DFT results

formula & symmetry & functional & remark & result & lab value \\
\hline
alpha-phosphorus(V) nitride & C2/c & DFT (r2SCAN) & - & NN P–N separation 1.55 angstrom & - \\
C$_{16}$H$_{12}$N$_{2}$S$_{3}$ & P$\bar{1}$ & r²SCAN with spin–orbit coupling & - & valence-band spin splitting 0.00 meV; spin-splitting parameter α of the valence band 0.00 eV Å; spin splitting Δ$_{CB}$ 0.00 meV; conduction-band spin-splitting coefficient α 0.00 eV Å & - \\
ordered AlSb$_{0.25}$As$_{0.75}$ & P$\bar{4}$3m & HSEsol & - & static dielectric constant κ 11 & - \\
Co$_{5}$PtS$_{8}$ & F$\bar{4}$3m & DFT (r2SCAN) & - & atomic volume 15 Å^3/atom & - \\
Fe$_{9}$Te$_{8}$ & Fm$\bar{3}$m & DFT (r2SCAN) & the magnetic order is undecided & maximum atomic magnetic moment μ$_{max}$ 3.15 Bohr magnetons; saturation magnetic polarisation J$_{s}$ 0.00 T; magnitude of the spin polarization at the Fermi level 0.00 % & Fe1.125Te (alloy, P4/nmm): ordered moment 2.07 μB (for Fe, average per Fe, neutron diffraction) \\
rhenium ditelluride & P$\bar{1}$ & HSE06+D3 & - & calculated VBM–CBM gap 0.4 eV & - \\
HfAuSi & Pnma & DFT (r2SCAN) & - & bare conduction-electron plasma energy E$_{p}$ 3.20 eV; lowest principal unscreened plasma frequency 2.88 eV; lowest plasmon energy 18.14 eV; solar absorptance α$_{s}$ (opaque) 49 %; daylight transmittance of a 10 nm film 22 %; spectral width of the hyperbolic regime 0.00 eV & - \\
C$_{20}$H$_{20}$N$_{2}$O$_{6}$ & P$\bar{1}$ & r²SCAN+rVV10 & - & electric field gradient V$_{zz}$ at N -6.97 ×10²¹ V/m²; asymmetry parameter of the electric field gradient at N 0.06; magnitude of e²qQ/h at the N site 3.45 MHz; max. NQR freq. (N) 2.63 MHz & - \\
KUO3Br & Cmcm & DFT (r2SCAN) & - & average Bader charge of K 0.89 e; average Bader charge of U 2.96 e; average Bader charge of O -1.05 e; average Bader charge of Br -0.70 e & - \\
Rb$_{3}$V$_{3}$O$_{8}$ & P$\bar{3}$m1 & hybrid DFT (HSE06) & - & calculated lowest direct bandgap 2.84 eV & - \\
ThRhGa & P-62m & DFT (r2SCAN) & - & plasma frequency ω$_{p}$ 3.31 eV; Fermi-surface rms average of v$_{F}$ 3.84 ×10⁵ m/s; ρλ 17.8 ×10⁻¹⁶ Ω m²; minimum plasma frequency 3.01 eV; maximum Drude plasma frequency 3.82 eV; ρ$_{0λ}$ along the best axis 13.4 ×10⁻¹⁶ Ω m² & - \\
LiTa2N3 & P3112 & DFT (PBEsol) & - & average surface energy of the equilibrium crystal shape 1.39 J m-2; Wulff area ratio A$_{hkl}$/A$_{total}$ for the dominant form 100 %; flatness of the equilibrium crystal habit 1.01; elongation of the Wulff shape 1; particle sphericity from the Wulff construction 0.81; 5 nm particle formation energy -1.154 eV/atom & - \\
CeMg & P4/mmm & DFT (r2SCAN) & - & logarithmic volume derivative of the magnetic moment 0.44; B 31.9 GPa & - \\
C$_{12}$H$_{16}$FeN$_{2}$O$_{8}$ & C2/m & r²SCAN+rVV10 & - & modulus of rigidity (G) 6.9 GPa; tensile modulus 18.5 GPa; Poisson ratio (ν) 0.35; calculated density 1.79 g cm⁻³; B 17.5 GPa; elastic anisotropy (universal index) 7.1 & - \\
silver(I) tellurate & Pbam & DFT (r2SCAN) & - & silver 4d occupation number per atom 9.9; mean energy of the filled silver 4d states measured from the Fermi level -1.70 eV; tellurium 5s occupation number per atom 0.8; mean energy of the filled tellurium 5s states measured from the Fermi level -10.76 eV; tellurium 5p occupation number per atom 1.3; mean energy of the filled tellurium 5p states measured from the Fermi level -6.61 eV & - \\
K$_{4}$VCl$_{6}$ & P4/mnc & hybrid DFT (HSE06) & - & maximum magnitude of the atomic-sphere moment μ(V) 2.49 Bohr magnetons & - \\